HLE17 run on rhombohedral La2PbI2 (R-3m) finished: lowest photon energy hν with α ≥ 10 μm⁻¹ = 0.768 eV, reflectance at 589 nm = 15.19 %, 589 nm refractive index = 2.024, k at 589 nm = 0.634, 193 nm refractive index = 1.597, k at 193 nm = 1.394
DFT (r2SCAN) run on rhombohedral TiMoN2 (R-3m) finished: modulus of rigidity (G) = 154 GPa, elastic modulus (E) = 399 GPa
DFT (r2SCAN) run on Ti6Co2N (P21/c) finished: average QTAIM atomic volume of Ti = 12.0 Å^3, average QTAIM atomic volume of Co = 22.0 Å^3, average QTAIM atomic volume of N = 11.2 Å^3
hybrid DFT (HSE06) run on 4H-silicon carbide (P6_3mc), Ti_Si–F_i pair finished: (+/-) level relative to the valence band maximum = 1.26 eV, (+/-) level's depth below the conduction band minimum = 1.89 eV
DFT (r2SCAN) run on hexagonal Zr3Rh2CuAl3 (P-62m) finished: modulus of rigidity (G) = 67.3 GPa, elastic modulus (E) = 176 GPa, Poisson's ratio ν = 0.31, mass density = 6.79 g/cm^3, K = 150 GPa, elastic anisotropy index Aᵁ = 1.0
DFT (r2SCAN) run on rhombohedral Sr2O(CN2) (R-3m) finished: atomic volume = 17 Å^3/atom
r²SCAN+rVV10 run on monoclinic PdGa2F8 (C2/m), at 4 GPa finished: largest Ga–ligand distance in the first coordination shell = 1.994 Å, (V − V_0)/V_0 = -5.817 %
r²SCAN+rVV10 shifted to the HSE06 gap run on monoclinic Ba7Sb4O (C2/m) finished: index of refraction at 22° to the a-axis for a wavelength of 589 nm = 3.14, refractive index n_b at 589 nm = 3.20, refractive index (589 nm, 60° from c) = 3.38
r²SCAN+rVV10 run on orthorhombic RbNa2LiCl4 (Cmcm) finished: formation energy per atom = -2.2 eV atom⁻¹
DFT (r2SCAN) run on hexagonal ThPt3 (P6_3/mmc) finished: mass density = 18.07 g/cm^3, signed distance to the hull of all other phases (positive above) = 11 meV per atom, energy of cohesion = 6.89 eV atom⁻¹, D(E_F) = 0.27 per eV per atom
DFT (r2SCAN) run on orthorhombic LaGe (lanthanum monogermanide) (Cmcm) finished: smallest germanium–germanium separation d_min = 2.62 Å, shortest La–Ge distance = 3.17 Å
r²SCAN+U shifted to the HSE06 gap run on Fe5Ti3O12 (P1) finished: calculated E_onset − E_g = 0.15 eV, direct optical absorption onset E_onset at 10 μm⁻¹ = 2.97 eV, α_dir(589 nm) = 0.99 per μm, ideal solar conversion efficiency of a 0.5 micron thick PV cell without phonon-assisted absorption = 22.5 %
r²SCAN+rVV10 run on monoclinic TlUO3Cl (P2_1/m) finished: electric field gradient V_zz at Tl = 3.49 ×10²¹ V/m², quadrupole asymmetry parameter for thallium = 0.44, electric field gradient V_zz at U = 59.4 ×10²¹ V/m², quadrupole asymmetry parameter for uranium = 0.93, electric field gradient V_zz at Cl = -5.52 ×10²¹ V/m², quadrupole asymmetry parameter for chlorine = 0.31
DFT (r2SCAN) run on YHfN2 (R-3m), (10-14) surface finished: surface energy σ = 1.4 J/m2
DFT (r2SCAN) run on tetragonal SrAu4Ga8Si (P4mm) finished: Fermi-level density of states = 0.31 per eV per atom
r²SCAN (on a learned potential's structures, which DFT didn't relax again where its forces were small, with any size correction from that potential's own relaxations) run on tetragonal NaInSnO4 (P4_122), ion: Na, by: vacancy, directions: 1 finished: diffusion barrier of sodium vacancies along the easiest route = 0.29 eV
r²SCAN+rVV10 run on monoclinic La6GeSb2S3 (C2/m) finished: optical reflectivity R at 450 nm = 32 %, optical reflectivity R at 550 nm = 30 %, optical reflectivity R at 633 nm = 29 %, optical reflectivity R at 650 nm = 29 %
DFT (r2SCAN) run on Cs2PbZr3O8 (R3m) finished: basal-plane hole effective mass = 5.0 m_0, hole mass parallel to the c-axis = 3.1 m_0
GFN1-xTB (tight binding) run on Ga3AlBAs5 (R3m) finished: bulk modulus = 71 GPa
r²SCAN shifted to the HSE06 gap run on monoclinic CaThSi2O7 (C2) finished: long-wavelength limit of the optical refractive index n_∞ = 1.71, ε_∞ = 2.93, 589 nm refractive index = 1.73, long-wavelength Δn = 0.037, 589 nm birefringence = 0.039, Abbe's number = 61
r²SCAN+D3(BJ) run on CdHg4Zn3Se8 (R3m) (remark: doubtful: it includes the strain energy of another functional's geometry) finished: formation energy per atom = -0.5 eV atom⁻¹
DFT (r2SCAN) run on stannite-type copper zinc silicon sulfide finished: largest linear electro-optic coefficient = 0.85 pm/V, largest product of the cubed refractive index and the Pockels coefficient = 15.1 pm/V, highest n³r normalized by the relative permittivity in the field direction = 1.62 pm/V
revPBE run on PbBi2S4 (Pnma) (remark: it relaxed far from the starting structure) finished: shear modulus of a randomly oriented polycrystal = 12.3 GPa, tensile modulus (isotropic) = 31.1 GPa, polycrystalline Poisson's ratio ν = 0.263, elastic constant C11 = 29.3 GPa, elastic constant C12 = 8.1 GPa, elastic constant C13 = 0.0 GPa
DFT (r2SCAN) run on monoclinic Sc3PTe2 (C2/c) finished: unscreened plasma energy of the conduction electrons = 3.19 eV, smallest principal value of unscreened ħω_p = 2.29 eV, lowest volume plasmon energy E_p = 16.92 eV, solar absorptance α_s (opaque) = 61 %, visible light transmittance of a 10 nm film = 56 %, hyperbolic bandwidth = 0.00 eV
r²SCAN with HSE06 band edges run on hexagonal ScAl3C3 (P6_3/mmc), Mg_Sc defect, optimal growth conditions for forming the defect finished: energy of formation for net charge 0 with the electron chemical potential at the VBM = 0.47 eV, energy of formation for net charge -1 with the electron chemical potential at the VBM = 0.47 eV
DFT-PBEsol run on tetragonal Ru3Co3Ni (I4mm) finished: length of lattice vector a = 2.578 Å, unit cell dimension c = 24.58 Å, mass density = 10.95 g/cm^3, average distance from each atom to its closest neighbor = 2.488 Å, shortest bond length from Ru to its first coordination sphere = 2.522 Å, largest Ru–ligand distance in the first coordination shell = 2.655 Å
DFT (r2SCAN) run on orthorhombic WPd6Pt (Amm2) finished: hyperbolic bandwidth = 0.00 eV, mean ε2 over 800–2500 nm (interband only, no Drude term) = 75
r²SCAN+rVV10 run on monoclinic MgPSe2S (C2/m), 300 K finished: phonon frequency at 50% of cumulative κ_lat (grain size 100 nm) = 51 cm-1, phonon frequency at 90% of cumulative κ_lat (grain size 100 nm) = 108 cm-1
DFT (r2SCAN) run on monoclinic MgGaAl3 (P2_1/m) finished: ρλ along the worst axis = 14.1 ×10⁻¹⁶ Ω m²
DFT (r2SCAN) run on B2 ScPt finished: Sc 3d PDOS at E_F (states/eV/Sc atom) = 0.49, Pt 5d PDOS at E_F (states/eV/Pt atom) = 0.24
DFT (r2SCAN) run on cubic PtCuBe4 (F-43m), (100) surface finished: surface energy σ = 2.3 J/m2
DFT (r2SCAN) run on orthorhombic ScCo5Ga7 (Imm2) finished: Sc 3d PDOS at E_F (states/eV/Sc atom) = 0.53, Co 3d PDOS at E_F (states/eV/Co atom) = 0.74, Ga 4s PDOS at E_F (states/eV/Ga atom) = 0.034, Ga 4p PDOS at E_F (states/eV/Ga atom) = 0.17